Computed values

orthorhombic Ba3SrCuO5 (Cmcm)
functional: DFT (r2SCAN)
largest atomic moment: 0.49 μB

tetragonal LiWF5 (P4/n)
functional: DFT (r2SCAN)
largest atomic moment: 0.87 μB
magnetisation: 0.00 T
lead of parallel spins over the best other order: -80 meV per magnetic atom

Mn2PtAl2 (C2/m)
functional: r2SCAN+rVV10
largest atomic moment: 3.44 μB
magnetisation: 0.00 T
size of the spin polarisation at Fermi level: 0.0 %
lead of parallel spins over the best other order: -87.2 meV per magnetic atom

tetragonal VCo2Ga5 (P42/m)
functional: DFT (r2SCAN)
largest atomic moment: 2.09 μB
magnetisation: 0.00 T
size of the spin polarisation at Fermi level: 0.0 %
lead of parallel spins over the best other order: -48.5 meV per magnetic atom

rhombohedral Zr2Co3Ni (R-3m)
functional: DFT (r2SCAN)
largest atomic moment: 1.55 μB
magnetisation: 0.46 T
size of the spin polarisation at Fermi level: 4 %
lead of parallel spins over the best other order: 15 meV per magnetic atom

tetragonal Mn2Ni4GaAl (P4/mmm)
functional: DFT (r2SCAN)
largest atomic moment: 3.66 μB
magnetisation: 1.17 T
size of the spin polarisation at Fermi level: 4 %
lead of parallel spins over the best other order: 62 meV per magnetic atom

MnO(SO4) (Pnma)
functional: r2SCAN+U
largest atomic moment: 2.25 μB
magnetisation: 0.00 T
lead of parallel spins over the best other order: -2.4 meV per magnetic atom

tetragonal Mn2Rh4AlSn (P4/mmm)
functional: DFT (r2SCAN)
largest atomic moment: 4.00 μB
magnetisation: 0.94 T
size of the spin polarisation at Fermi level: 34 %
lead of parallel spins over the best other order: 91 meV per magnetic atom